Simulation summary

Cs3P6N11 [P4132, cubic], temperature: 300 K / r²SCAN / cubic forces at classical thermal displacements percent of harmonic: 12 / four phonon percent of heat carrying phonons scattering: 4 / tunnelling percent of conductivity: 17
CsYCdSe3 [Cmcm, orthorhombic], temperature: 300 K / r²SCAN+rVV10 / cubic forces at classical thermal displacements percent of harmonic: 21 / four phonon percent of heat carrying phonons scattering: 15 / tunnelling percent of conductivity: 7
M'-YbTaO4, temperature: 300 K / r²SCAN / cubic forces at classical thermal displacements percent of harmonic: 14 / four phonon percent of heat carrying phonons scattering: 5 / tunnelling percent of conductivity: 5
GdVO4 [P4/nbm, tetragonal], temperature: 600 K / r²SCAN / cubic forces at classical thermal displacements percent of harmonic: 21 / four phonon percent of heat carrying phonons scattering: 7 / tunnelling percent of conductivity: 15
Sr3MgGe2 [Ibam, orthorhombic], temperature: 300 K / r²SCAN / cubic forces at classical thermal displacements percent of harmonic: 19 / four phonon percent of heat carrying phonons scattering: 9 / tunnelling percent of conductivity: 11
Mg2CdSe3 [Cc, monoclinic], temperature: 300 K / r²SCAN+rVV10 / cubic forces at classical thermal displacements percent of harmonic: 23 / four phonon percent of heat carrying phonons scattering: 15
ZnS2O7 [P-1, triclinic], temperature: 300 K / r²SCAN / cubic forces at classical thermal displacements percent of harmonic: 12
BaAs2O6 [P-31m, trigonal], temperature: 600 K / r²SCAN / cubic forces at classical thermal displacements percent of harmonic: 16 / four phonon percent of heat carrying phonons scattering: 8 / tunnelling percent of conductivity: 7